{"formula": "ytterbium silicide Yb5Si3", "sg": "No. 140", "xc": "r2SCAN", "volume of the conventional unit cell (32 atoms) [Å³]": 778.9}
{"formula": "Cu11In9", "sg": "P2/m", "xc": "r2SCAN", "unit cell volume [Å³]": 332.4, "number of formula units Z": 1}
{"formula": "half-Heusler TiNiPb", "sg": "No. 216", "xc": "SCAN+rVV10", "volume of the unit cell (12 atoms) [Å³]": 210.4}
{"formula": "lithium calcium manganese nitride Li3CaMnN3", "sg": "No. 148", "xc": "r2SCAN", "volume of the unit cell (hexagonal axes, Z = 6) [Å³]": 517.4}
{"formula": "Zr4LiCu intermetallic", "sg": "No. 65", "xc": "PBEsol", "unit cell volume [Å³]": 229.5, "number of formula units Z": 2}
{"formula": "ordered Rb2Zn0.5Cd0.5Si0.5Sn0.5", "sg": "No. 8", "xc": "MACE-MPA-0 (machine-learned potential)", "unit cell volume (16 atoms) [Å³]": 618.6}
{"formula": "MgZr12CdC6Te4", "sg": "P-6", "xc": "r2SCAN", "unit-cell volume [Å³]": 439.4, "number of formula units Z": 1, "volume per atom [Å³]": 18.31}
{"formula": "BaMg2AgAu intermetallic", "sg": "No. 107", "xc": "r2SCAN+SOC", "conventional cell volume (Z = 2) [Å³]": 257.4}